formula & space group & theory & result \\
\hline
orthorhombic BaPbCu$_2$Te$_4$ & Imma, orthorhombic & DFT (PBEsol) & unit cell volume 919.9 Å³; number of formula units Z 4; volume per atom 28.75 Å³ \\
orthorhombic AuRhGeS$_4$ & Imma, orthorhombic & DFT (PBEsol) & unit cell volume (Z = 4) 508.5 Å³ \\
monoclinic KYbSiS$_4$ & P2$_1$, monoclinic & vdW-DF-cx & volume of the unit cell (Z = 2) 332.5 Å³ \\
Ir3Ge7-type Mo$_3$Sb$_7$ & - & hybrid DFT (HSE06) & unit cell volume 869.2 Å³; number of formula units Z 4 \\
Sn3Si5GeC9 & P31m & DFT (PBEsol) & unit cell volume 221.9 Å³; number of formula units Z 1 \\
α-CuInSe$_2$ & - & DFT-LDA & unit-cell volume 372.6 Å³; number of formula units Z 4 \\
monoclinic Sr$_2$ZrCl$_8$ & P2$_1$/c, monoclinic & r2SCAN+rVV10 & cell volume (Z = 2) 630.7 Å³ \\
tetragonal HfTi$_5$N$_6$ & P4/mmm, tetragonal & vdW-DF-cx & unit cell volume (Z = 1) 117.8 Å³; volume per atom 9.821 Å³ \\
triclinic PmP$_2$O$_6$Br & P$\bar{1}$, triclinic & r2SCAN+rVV10 & unit-cell volume 281.0 Å³; number of atoms in the cell 20 \\
tetragonal Ni$_2$ZnSe & I4/mmm, tetragonal & DFT (r2SCAN) & conventional cell volume 102.3 Å³; number of formula units Z 2 \\
hexagonal PaPt$_3$ & P6$_3$/mmc, hexagonal & DFT (r2SCAN) & conventional cell volume 143.8 Å³; number of atoms in the cell 8 \\
W15Ru48Al & Fmm2 & DFT (r2SCAN) & unit cell volume 3594 Å³; number of formula units Z 4 \\